Simulation summary

| Formula | Space group | Method | Average distance from Pd to its 12 nearest neighbors [Å] |
|---|---|---|---|
| Y3AgPd2Si2Ge | Amm2 | r²SCAN | 3.000 |